We ran r2SCAN+rVV10 on a Cs2PbCl6(110)/rhombohedral InSe(0001) junction and found that its work of separation is 0.14 J/m², its shortest distance across is 3.32 Å and its interface dipole is 0.22 eV.

When Ir(111) in contact with Pd2Si(0001) is calculated with r2SCAN+rVV10, the work of separation is 3.65 J/m², the work of adhesion (at most twice the metal's surface energy) is 3.65 J/m², the contact angle is 75 degrees and the spacing is 1.71 Å.

We ran r2SCAN+rVV10 on an Au(110)/In2O3(110) junction (remark: this method failed a lab check: work of separation) and found that its work of separation is 1.27 J/m².

We ran r2SCAN+rVV10 on a TaB(010)/Ta2O5(111) junction (remark: this method failed a lab check: work of separation) and found that its work of separation is 3.31 J/m².